Simulation summary

crystal; symmetry; method; result
Sc2O2Se; I-4m2; SevenNet-0 (machine-learned potential); "unit-cell volume (10 atoms) 166.4 Å³; volume per atom 16.64 Å³"
Pb5As2; R-3m; optB86b-vdW; "volume of the conventional unit cell (hexagonal axes) 600.6 Å³; number of formula units Z 3"
cubic lead fluoride; -; DFT (r2SCAN); "unit cell volume 207.6 Å³; number of atoms in the cell 12"
Cr2O4(IO3); P1; r²SCAN+rVV10; "unit-cell volume 273.0 Å³; number of atoms in the cell 20"